Ca3Nb2TiO9 (No. 164) by PBEsol+DMFT => Sommerfeld parameter γ 13.10 mJ/(mol K²)
WRu4NiAl2 (No. 166), (10-10) in-plane biaxial strain of -1.2% by PBEsol+DMFT => Sommerfeld parameter γ 15.744 mJ/(mol K²)
Cr4C5 (I4/m) by PBEsol+DMFT => Sommerfeld parameter γ 21.690 mJ/(mol K²)
PtNiGe2 (No. 11) by PBEsol+DMFT => Sommerfeld parameter γ 3.924 mJ/(mol K²)
Zr3PdSi3 (No. 12) by PBEsol+DMFT => Sommerfeld parameter γ 7.546 mJ/(mol K²)
ZrNi8 (I4/mmm) by PBEsol+DMFT => Sommerfeld parameter γ 67.968 mJ/(mol K²)
ScNbGe (No. 129) by PBEsol+DMFT => Sommerfeld parameter γ 10.254 mJ/(mol K²)
Mn2Fe3Ni2 (No. 107), (110) in-plane biaxial strain of -3% by PBEsol+DMFT => Sommerfeld parameter γ 57.204 mJ/(mol K²)
HfZrNi2Au2Si4 (P-4m2), 1 + 1 superlattice by PBEsol+DMFT => Sommerfeld parameter γ 9.09 mJ/(mol K²)
AlB2-type VB2 (P6/mmm) by PBEsol+DMFT => Sommerfeld parameter γ 3.489 mJ/(mol K²) [expt.: Sommerfeld coefficient 4.74 mJ/(mol K²)]
TiVN2 (No. 166), (0001) in-plane biaxial strain of -2.25% by PBEsol+DMFT => Sommerfeld parameter γ 8.328 mJ/(mol K²)
Ca2LaNi (No. 99) by PBEsol+DMFT => Sommerfeld parameter γ 8.964 mJ/(mol K²)
Hf2ZrMoC4 (No. 47) by PBEsol+DMFT => Sommerfeld parameter γ 8.200 mJ/(mol K²)
VPt (No. 123), (001) in-plane biaxial strain of -1% by PBEsol+DMFT => Sommerfeld parameter γ 4.338 mJ/(mol K²)
Ca2RuO4 (No. 64) by PBEsol+DMFT => Sommerfeld parameter γ 46.536 mJ/(mol K²)
Fe4IrAl5 (No. 123), (001) in-plane biaxial strain of -1.6% by PBEsol+DMFT => Sommerfeld parameter γ 42.77 mJ/(mol K²)